Task: estimate the r2SCAN result for PbCu2O2 (C2/c).
Answer: unit cell volume (Z = 4) 300.6 Å³